{"formula": "(10-10)-oriented intermetallic Ti2Ni3Cu3 surface", "sg": "R32", "case": "7.8 Å thick", "xc": "r2SCAN meta-GGA", "electronic density of states near the Fermi level (within about 0.2 eV) [states/eV per atom]": 0.649}
{"formula": "CePrSbO2", "sg": "I4mm", "xc": "r2SCAN meta-GGA", "V/N [Å^3/atom]": 21.4}
{"formula": "intermetallic Mg2Zn2In", "sg": "Cmmm", "xc": "r2SCAN meta-GGA", "EFG tensor eigenvalue V_zz for Mg [×10²¹ V/m²]": 0.08, "asymmetry parameter of the electric field gradient at Mg": 0.75, "Mg quadrupolar coupling constant C_Q (absolute value) [MHz]": 0.370, "highest pure quadrupole resonance frequency of magnesium [MHz]": 0.102, "EFG tensor eigenvalue V_zz for Zn [×10²¹ V/m²]": 5.12, "asymmetry parameter of the electric field gradient at Zn": 0.53}
{"formula": "hydrogenated amorphous silicon, with 10% H", "case": "Al dopant on a Si site, site-averaged", "xc": "r2SCAN meta-GGA", "remark": "the same calculation in HSE06 failed its lab check in oxides; a learned potential made the glass", "charge-state transition level (0/−) referenced to the VBM [eV]": 0.32}
{"formula": "intermetallic Ba2Mg6Sn3", "sg": "P-62m", "xc": "DFT (PBEsol)", "electronic density of states near the Fermi level (within about 0.4 eV) [states/eV per atom]": 0.391, "modulus of rigidity (Hill average) [GPa]": 25.65, "Hill-averaged Young's modulus [GPa]": 62.33, "c11 [GPa]": 70.06, "c12 [GPa]": 24.26, "c13 [GPa]": 15.58}
{"formula": "olivine-type Ca2SiSe4", "case": "Si interstitial", "xc": "r2SCAN+rVV10 with HSE06 band edges", "charge-state transition level (4+/2+) referenced to the VBM [eV]": 0.23, "charge-state transition level (4+/2+) under the CBM [eV]": 3.23, "charge-state transition level (2+/0) referenced to the VBM [eV]": 1.37, "charge-state transition level (2+/0) under the CBM [eV]": 2.08, "charge-state transition level (0/−) referenced to the VBM [eV]": 2.35, "charge-state transition level (0/−) under the CBM [eV]": 1.11}
{"formula": "Sr2UCu2S5", "sg": "C2/m", "case": "(010) surface, 3.9 Å film", "xc": "r2SCAN meta-GGA", "surface electron affinity [eV]": 3.09}
{"formula": "Li2MgBr4", "sg": "Cmmm", "case": "Sc on Mg's site", "xc": "r2SCAN with HSE06 band edges", "ZPL energy for hole capture by the 0 charge state [eV]": 4.09, "relaxation energy E_rel (hole capture, initial charge 0) [eV]": 0.77, "average vibrational quantum for hole capture by a center of charge 0 [meV]": 26, "Huang–Rhys factor S (lower bound, hole capture, q = 0)": 29.1, "classical NMP hole-capture barrier (initial charge state 0) [eV]": 3.58, "luminescence peak if a centre of charge 0 captures a hole radiatively [eV]": 3.32}
{"formula": "orthorhombic lanthanum indium oxide", "sg": "Pnma", "xc": "HSE06 hybrid DFT", "calculated E_g^dir [eV]": 4.34, "volumetric mass density [g/cm3]": 7.16, "energy above the lowest-energy combination of other phases [meV atom⁻¹]": -15}
{"formula": "SrMo6S8", "sg": "R-3", "xc": "r2SCAN meta-GGA", "volumetric mass density [g/cm3]": 5.25}
{"formula": "calcium magnesium palladium phosphide CaMgPd5P2", "sg": "P4/mmm", "xc": "r2SCAN meta-GGA", "EFG tensor eigenvalue V_zz for Ca [×10²¹ V/m²]": -1.57, "asymmetry parameter of the electric field gradient at Ca": 0.00, "Ca quadrupolar coupling constant C_Q (absolute value) [MHz]": 1.55, "highest pure quadrupole resonance frequency of calcium [MHz]": 0.331, "EFG tensor eigenvalue V_zz for Mg [×10²¹ V/m²]": 0.12, "asymmetry parameter of the electric field gradient at Mg": 0.00}
{"formula": "TaW3B4", "sg": "Pmm2", "xc": "r2SCAN meta-GGA", "D(E_F) [per eV per atom]": 0.31}
{"formula": "magnesium rhodium aluminum germanide Mg3RhAl3Ge2", "sg": "P-62m", "xc": "r2SCAN meta-GGA", "EFG tensor eigenvalue V_zz for Al [×10²¹ V/m²]": 1.32, "asymmetry parameter of the electric field gradient at Al": 0.65, "Al quadrupolar coupling constant C_Q (absolute value) [MHz]": 4.68, "highest pure quadrupole resonance frequency of aluminum [MHz]": 1.31}
{"formula": "scandium copper germanide ScCuGe", "sg": "P-62m", "xc": "r2SCAN + SOC", "remark": "The undoped crystal's own electrons and holes change the coefficient by 10 μV/K or more up to 10²¹ per cm³ at 300 K, up to 10²¹ at 600 K and up to 10²¹ at 900 K, and the second set's often at heavier doping and lower temperature too. Those values, of which some even have their sign reversed, hang on the overlap, and on giving electrons and holes the same relaxation time. r2SCAN can close a real gap. HSE06 gives these bands no gap", "Seebeck coefficient S_a of the undoped material at 300 K [μV K⁻¹]": -9, "Seebeck coefficient S_a of the undoped material at 600 K [μV K⁻¹]": -5, "Seebeck coefficient S_a of the undoped material at 900 K [μV K⁻¹]": 6, "undoped c-axis Seebeck coefficient at 300 K [μV K⁻¹]": -17, "undoped c-axis Seebeck coefficient at 600 K [μV K⁻¹]": -23, "undoped c-axis Seebeck coefficient at 900 K [μV K⁻¹]": -18}
{"formula": "dititanium trisulfide", "sg": "Cc", "xc": "r2SCAN meta-GGA", "remark": "metallic, and in good metals electrons carry most of the heat", "ratio of bulk modulus to shear modulus": 1.35, "P-wave velocity V_P [km s⁻¹]": 6.66, "shear-wave speed c_s [km s⁻¹]": 4.07, "mean sound speed [km s⁻¹]": 4.50, "Debye temperature T_D [K]": 515, "κ_L,min [W/m-K]": 1.2}
{"formula": "intermetallic Sr2Au5Al", "sg": "I4mm", "xc": "r2SCAN meta-GGA", "remark": "elastically unstable", "stiffness coefficient c11 [GPa]": 55.1, "stiffness coefficient c12 [GPa]": 69.6, "stiffness coefficient c13 [GPa]": 44.6, "stiffness coefficient c33 [GPa]": 65.4, "stiffness coefficient c44 [GPa]": 19.6, "stiffness coefficient c66 [GPa]": 22.7}